Simulation summary

According to r2SCAN+SOC, the In(Ca)⁰ defect in Ca2Pt3InGa4 (P-4m2) (30-atom supercell, referenced to the pure elements) (remark: doubtful: it includes the strain energy of another functional's geometry) has a formation energy of 2.58 eV.
According to DFT-r2SCAN, the Ge(Co)⁰ defect (next to 1 Co, 6 Ge and 4 Ni) in Co5Ni2Ge4 (P3m1) (33-atom supercell, referenced to the pure elements) has a formation energy of 0.26 eV.
At the optB88-vdW level, a neutral Hf vacancy (next to 3 Se and 3 Te) in a sheet of Hf2TiSe4Te2 (27-atom cell, from the pure elements) (remark: doubtful: it includes the strain energy of another functional's geometry) shows a formation energy of 4.95 eV.
According to DFT-HSE06, a neutral B-on-As antisite in AlB2P2As (Cmc21) (72-atom cell, from the pure elements) (remark: doubtful: it includes the strain energy of another functional's geometry) has a formation energy of 2.76 eV.
According to DFT-HSE06, the V(Ga)⁰ defect (5-fold site) in BaGa3Al4 (P4/mmm) (32-atom supercell, referenced to the pure elements) (remark: doubtful: it includes the strain energy of another functional's geometry) has a formation energy of 1.54 eV.
At the DFT-HSE06 level, the V(In)⁰ defect in YNi4In (F-43m) (24-atom supercell, referenced to the pure elements) (remark: doubtful: it includes the strain energy of another functional's geometry) shows a formation energy of 1.57 eV.
At the r2SCAN+rVV10 level, the Ga(Co)⁰ defect in ZrCoGa2 (Cmcm) (32-atom supercell, referenced to the pure elements) (remark: doubtful: it includes the strain energy of another functional's geometry) shows a formation energy of 0.20 eV.
According to DFT (LDA), the H(i)⁰ defect in Tl3OAt (P6_3/mmc) (30-atom supercell, referenced to the pure elements) (remark: doubtful: it includes the strain energy of another functional's geometry) has a formation energy of 1.71 eV.
At the DFT-r2SCAN level, the V(O)⁰ defect in double perovskite Sr2DySbO6 (O-rich chemical potentials) shows a formation energy of 4.86 eV.
At the DFT-PBEsol level, the V(Hf)⁰ defect (next to 4 C and 2 N) in Hf8C5N3 (R-3m) (32-atom supercell, referenced to the pure elements) shows a formation energy of 7.03 eV.
According to DFT-HSE06, the Pd(Ni)⁰ defect in a sheet of TaPdNiTe3 (36-atom supercell, referenced to the pure elements) (remark: doubtful: it includes the strain energy of another functional's geometry) has a formation energy of 0.04 eV.
According to DFT (LDA), a neutral S vacancy in Pb4SSe3 (Imm2) (32-atom cell, from the pure elements) (remark: doubtful: it includes the strain energy of another functional's geometry) has a formation energy of 2.45 eV.